First-principles data

| formula | symmetry | functional | result |
|---|---|---|---|
| AgCu3O2 | I4132 | r2SCAN+U | shear modulus μ 3 GPa; modulus of elasticity in tension 10 GPa |
| GaNa5Ge2 | P2_1/m, #11 | r2SCAN | shear modulus μ 12.4 GPa; modulus of elasticity in tension 31.3 GPa; Poisson's ratio ν 0.26; density ρ 2.61 g/cm³; modulus of hydrostatic compression 21.3 GPa; universal elastic anisotropy index 1.4 |
| SnAu2Ca5 | I4/mcm, #140 | r2SCAN | shear modulus μ 19.2 GPa; modulus of elasticity in tension 49.5 GPa; Poisson's ratio ν 0.29; density ρ 5.08 g/cm³; modulus of hydrostatic compression 38.4 GPa; universal elastic anisotropy index 0.75 |
| Fe2CuTlSe2S2 | Ccc2, #37 | r2SCAN | shear modulus μ 10 GPa; modulus of elasticity in tension 26 GPa |
| La2HfO5 | C2/c | r2SCAN | shear modulus μ 63.4 GPa; modulus of elasticity in tension 166 GPa; Poisson's ratio ν 0.31; density ρ 7.31 g/cm³; modulus of hydrostatic compression 145 GPa; universal elastic anisotropy index 0.60 |
| ZnIrZr2 | P2_1/m, #11 | r2SCAN | shear modulus μ 54.0 GPa; modulus of elasticity in tension 143 GPa; Poisson's ratio ν 0.32; density ρ 9.75 g/cm³; modulus of hydrostatic compression 133 GPa; universal elastic anisotropy index 1.1 |
| Al9Fe6Ge | P4/nmm, #129 | r2SCAN | shear modulus μ 107 GPa; modulus of elasticity in tension 249 GPa |
| Co2Mn3 | P4_132, #213 | r2SCAN | shear modulus μ 57 GPa; modulus of elasticity in tension 146 GPa |
| C6H14Cl2MnN2O4 | P2_1, #4 | r2SCAN+rVV10 | shear modulus μ 7.5 GPa; modulus of elasticity in tension 19.6 GPa; Poisson's ratio ν 0.31; density ρ 1.76 g/cm³; modulus of hydrostatic compression 16.3 GPa; universal elastic anisotropy index 0.53 |
| CaLa3Ga4 | Pmmn | r2SCAN+rVV10 | shear modulus μ 18 GPa; modulus of elasticity in tension 47 GPa |
| Sc6C3Se2 | C2/m | r2SCAN | shear modulus μ 69.8 GPa; modulus of elasticity in tension 171 GPa; Poisson's ratio ν 0.22; density ρ 4.06 g/cm³; modulus of hydrostatic compression 101 GPa; universal elastic anisotropy index 0.12 |
| C20H22Br2N2O2 | P-1, #2 | r2SCAN+rVV10 | shear modulus μ 5.1 GPa; modulus of elasticity in tension 13.8 GPa; Poisson's ratio ν 0.34; density ρ 1.72 g/cm³; modulus of hydrostatic compression 13.3 GPa; universal elastic anisotropy index 3.4 |
| AlLa6Si2 | Immm, #71 | r2SCAN | shear modulus μ 23.2 GPa; modulus of elasticity in tension 58.7 GPa; Poisson's ratio ν 0.26; density ρ 5.50 g/cm³; modulus of hydrostatic compression 41.4 GPa; universal elastic anisotropy index 0.12 |
| Co3RuB5 | I41/amd | r2SCAN | shear modulus μ 121 GPa; modulus of elasticity in tension 323 GPa |
| C4H3NO3 | P21/c | r2SCAN+rVV10 | shear modulus μ 7.2 GPa; modulus of elasticity in tension 19.4 GPa; Poisson's ratio ν 0.34; density ρ 1.80 g/cm³; modulus of hydrostatic compression 19.5 GPa; universal elastic anisotropy index 4.0 |
| Ba2C2I | P-1, #2 | r2SCAN+rVV10 | shear modulus μ 15.2 GPa; modulus of elasticity in tension 39.4 GPa; Poisson's ratio ν 0.30; density ρ 4.69 g/cm³; modulus of hydrostatic compression 32.0 GPa; universal elastic anisotropy index 1.2 |
| Bi2NiO6 | P42/mnm | r2SCAN+U | shear modulus μ 66.9 GPa; modulus of elasticity in tension 175 GPa; Poisson's ratio ν 0.31; density ρ 8.38 g/cm³; modulus of hydrostatic compression 150 GPa; universal elastic anisotropy index 2.0 |
| In2Rh3Se2 | R-3m, #166 | r2SCAN | shear modulus μ 50.6 GPa; modulus of elasticity in tension 131 GPa; Poisson's ratio ν 0.29; density ρ 8.80 g/cm³; modulus of hydrostatic compression 106 GPa; universal elastic anisotropy index 0.50 |
| Sn3Rh4Sr2As | P-4m2, #115 | r2SCAN | shear modulus μ 30.8 GPa; modulus of elasticity in tension 84.0 GPa; Poisson's ratio ν 0.36; density ρ 7.88 g/cm³; modulus of hydrostatic compression 102 GPa; universal elastic anisotropy index 0.09 |
| Mg2CuGe2 | C2/m | r2SCAN | shear modulus μ 23.7 GPa; modulus of elasticity in tension 64.4 GPa; Poisson's ratio ν 0.36; density ρ 4.87 g/cm³; modulus of hydrostatic compression 74.1 GPa; universal elastic anisotropy index 5.9 |
| AgMg11Ca | C2/m, #12 | r2SCAN | shear modulus μ 24.5 GPa; modulus of elasticity in tension 61.1 GPa; Poisson's ratio ν 0.24; density ρ 2.27 g/cm³; modulus of hydrostatic compression 39.9 GPa; universal elastic anisotropy index 0.28 |
| ZnCo4Hf3 | R-3m, #166 | r2SCAN | shear modulus μ 79.2 GPa; modulus of elasticity in tension 204 GPa; Poisson's ratio ν 0.29; density ρ 11.9 g/cm³; modulus of hydrostatic compression 159 GPa; universal elastic anisotropy index 0.05 |
| AlFe3O6 | Ia-3, #206 | r2SCAN+U | shear modulus μ 98 GPa; modulus of elasticity in tension 254 GPa |
| URbO3 | Pm-3m, #221 | r2SCAN+U | shear modulus μ 75 GPa |
| Nb2YB6 | P6/mmm, #191 | r2SCAN | shear modulus μ 205 GPa; modulus of elasticity in tension 481 GPa; Poisson's ratio ν 0.17; density ρ 6.26 g/cm³; modulus of hydrostatic compression 245 GPa; universal elastic anisotropy index 0.30 |
| WTiSi | Pnma, #62 | r2SCAN | shear modulus μ 116 GPa; modulus of elasticity in tension 293 GPa; Poisson's ratio ν 0.26; density ρ 9.48 g/cm³; modulus of hydrostatic compression 207 GPa; universal elastic anisotropy index 0.48 |
| PdYbF4 | I4/mcm, #140 | r2SCAN | shear modulus μ 36.2 GPa; modulus of elasticity in tension 97.5 GPa; Poisson's ratio ν 0.34; density ρ 7.21 g/cm³; modulus of hydrostatic compression 104 GPa; universal elastic anisotropy index 0.22 |
| Sn2Rh4LaCa | P-6m2, #187 | r2SCAN | shear modulus μ 34.6 GPa; modulus of elasticity in tension 89.5 GPa; Poisson's ratio ν 0.29; density ρ 8.37 g/cm³; modulus of hydrostatic compression 67.0 GPa; universal elastic anisotropy index 0.58 |
| Pd12Hf3Mg | P4/mmm, #123 | r2SCAN | shear modulus μ 81.2 GPa; modulus of elasticity in tension 211 GPa; Poisson's ratio ν 0.30; density ρ 12.2 g/cm³; modulus of hydrostatic compression 176 GPa; universal elastic anisotropy index 0.40 |
| SnBr4·5H2O | C2/c, #15 | r2SCAN+rVV10 | shear modulus μ 8.1 GPa; modulus of elasticity in tension 21.2 GPa; Poisson's ratio ν 0.30; density ρ 3.28 g/cm³; modulus of hydrostatic compression 17.6 GPa; universal elastic anisotropy index 1.1 |
| MoNb2O6 | C2/m, #12 | r2SCAN+U | shear modulus μ 97.5 GPa; modulus of elasticity in tension 254 GPa; Poisson's ratio ν 0.30; density ρ 6.39 g/cm³; modulus of hydrostatic compression 206 GPa; universal elastic anisotropy index 1.5 |
| AuSbTe2 | R-3m, #166 | r2SCAN+rVV10 | shear modulus μ 24.1 GPa; modulus of elasticity in tension 65.1 GPa; Poisson's ratio ν 0.35; density ρ 8.87 g/cm³; modulus of hydrostatic compression 71.6 GPa; universal elastic anisotropy index 1.0 |